ThTlLiSe3 in Cmcm was studied in PBEsol, where its conventional cell volume (24 atoms) equals 650.1 Å³. SrAuBi intermetallic in F-43m was studied in HSE06, where its unit-cell volume (Z = 4) equals 362.6 Å³. Within r2SCAN+U, the calcium molybdenum oxide CaMoO3 in Pnma is found to have a cell volume V of 239.8 Å³, a number of atoms in the cell of 20 and a volume per atom of 11.99 Å³. Within PET-OMat-S (machine-learned potential), the silver copper antimonide Ag3Cu3Sb2 in Pmm2 is found to have a cell volume (8 atoms) of 141.9 Å³ and a volume per atom of 17.74 Å³. niobium diarsenide in C2/m was studied in r2SCAN, where its unit-cell volume (12 atoms) equals 218.6 Å³. Within PBEsol, KLaSSe in R3m is found to have a volume of the conventional unit cell (hexagonal axes, 12 atoms) of 356.6 Å³. Within PBEsol, the barium strontium oxide Ba2SrO3 in Immm is found to have a unit cell volume of 232.7 Å³ and a number of atoms in the cell of 12. Ir2Co in I4/mmm was studied in PBEsol, where its unit-cell volume equals 77.15 Å³ and its number of formula units Z equals 2. Ga3PAs2 in P-3m1 was studied in PBEsol+D3, where its cell volume V equals 106.6 Å³ and its number of atoms in the cell equals 6. ZrHf3As4O2 in Amm2 was studied in MACE-MPA-0 (machine-learned potential), where its volume of the conventional unit cell equals 565.3 Å³, its number of atoms in the cell equals 20 and its volume per atom equals 28.27 Å³. the potassium lanthanum tin oxide KLaSn2O6 in I-42m was studied in MACE-MPA-0 (machine-learned potential), where its volume of the unit cell equals 272.9 Å³, its number of formula units Z equals 2 and its volume per atom equals 13.64 Å³. AuNa3 intermetallic in I4/mmm was studied in PET-MAD-S 1.6 (machine-learned potential), where its unit-cell volume equals 190.9 Å³ and its number of formula units Z equals 2. GaIn4PSb4 in R3m was studied in HSE06, where its volume of the unit cell (hexagonal axes) equals 956.9 Å³, its number of formula units Z equals 3 and its volume per atom equals 31.90 Å³. Within HSE06, CrGa intermetallic in P213 (remark: not the ground state; doubtful) is found to have a cell volume of 104.6 Å³ and a number of formula units Z of 4. Within r2SCAN+rVV10, Cs2AgCaBr5 in Cmc21 is found to have a unit-cell volume (36 atoms) of 1287 Å³. Ru2SiB2 in I4/mmm was studied in r2SCAN, where its cell volume (Z = 2) equals 103.3 Å³. CoGeMo2Se6 in Pm was studied in r2SCAN+rVV10, where its unit-cell volume (Z = 4) equals 802.4 Å³. WAl intermetallic in Fd-3m was studied in r2SCAN, where its unit cell volume equals 240.6 Å³ and its number of atoms in the cell equals 16. the strontium indium silicide SrInSi in C2/m was studied in r2SCAN, where its cell volume equals 316.2 Å³ and its number of formula units Z equals 4. Within r2SCAN+U, SrLaCuTiO6 in Pmma is found to have a volume of the unit cell (Z = 4) of 471.6 Å³. ScCuF2Cl2 in P4mm was studied in PBE+D3(BJ), where its unit cell volume equals 99.46 Å³ and its number of atoms in the cell equals 6. Within PBE, HoV2Fe10 intermetallic in Immm is found to have a unit cell volume (Z = 2) of 333.3 Å³. the radium chromium niobium oxide Ra2CrNbO6 in Fm-3m was studied in r2SCAN+U, where its cell volume V (40 atoms) equals 545.6 Å³. Within r2SCAN, Sc4SnBiTe2 in P2/m is found to have a cell volume V (Z = 1) of 208.6 Å³. Within r2SCAN+rVV10, Pt2Te2ClF3 in P1 is found to have a cell volume V of 161.4 Å³ and a number of formula units Z of 1. Within PBEsol, the lanthanum aluminum telluride LaAlTe3 in I-4m2 is found to have a cell volume of 361.0 Å³ and a number of atoms in the cell of 10. V6AlSn intermetallic in R-3 was studied in PET-MAD-S 1.6 (machine-learned potential), where its cell volume (hexagonal axes) equals 346.7 Å³ and its number of formula units Z equals 3. Hf2MnPd intermetallic in Fm-3m was studied in PBEsol, where its conventional cell volume (16 atoms) equals 262.6 Å³ and its volume per atom equals 16.41 Å³. Within r2SCAN, CdIO3F in P212121 is found to have a unit cell volume of 353.8 Å³ and a number of formula units Z of 4. Within PBE+U, the barium strontium manganese oxide Ba2SrMn6O15 in C2/m is found to have a conventional cell volume of 583.7 Å³, a number of formula units Z of 2 and a volume per atom of 12.16 Å³. ordered InSe0.75S0.25 in Cm was studied in PBE+D3(BJ), where its volume of the unit cell equals 456.6 Å³ and its number of atoms in the cell equals 16. lead dihydride in Pnma was studied in PBEsol, where its cell volume V (12 atoms) equals 188.2 Å³.